Calculated properties

With DFT (r2SCAN), we obtain for Mn2MoP4W (No. 187) a magnitude of the Mn spin magnetic moment with spin-orbit coupling of 2.71 μ_B. With DFT (r2SCAN), we obtain for the (11-20) surface of BiCaI6K (No. 149) (film 15.8 angstroms in thickness) a surface energy per unit area of 0.2 J/m2. Calculations on a random alloy of WTe0.5Se1.5 (P63/mmc) with hybrid DFT (HSE06) yield a band gap from the valence band maximum to the conduction band edge at K of 1.68 eV. Calculations on quadruple perovskite CeCu3Fe4O12 (Im-3) with r²SCAN+U yield a Fe quadrupolar asymmetry parameter ηQ of 0.00, a Vzz(O) of -6.03 ×10²¹ V/m², an O quadrupolar asymmetry parameter ηQ of 0.95, a magnitude of the O quadrupole coupling constant of 3.73 MHz and a frequency of the uppermost O NQR line of 0.996 MHz. Calculations on GeSi3 (No. 115) with DFT (r2SCAN) yield a Kurtz–Perry effective second-harmonic generation coefficient dKP of 1.28 pm/V, a maximum SHG coefficient d for parallel pump and harmonic polarizations of 1.75 pm/V and a Miller's delta of 0.001 pm/V. Calculations on Cl on O's site next to interstitial H in Cu2O (Pn-3m) with hybrid DFT (HSE06) (remark: shallow levels aren't counted) yield a highest stable charge state of 2 e and a lowest stable charge state q_min of -2 e. With hybrid DFT (HSE06), we obtain for Fe2I8K (No. 12) a largest unsigned sphere-projected magnetic moment among iron sites of 3.83 μ_B and a largest unsigned sphere-projected magnetic moment among iodine sites of 0.12 μ_B. Calculations on Al3B2Ru4 (No. 123) with HSE06 + SOC yield a S (undoped, 300 K) of -1 μV K⁻¹, a S (undoped, 600 K) of 0 μV K⁻¹ and a S (undoped, 900 K) of 2 μV K⁻¹.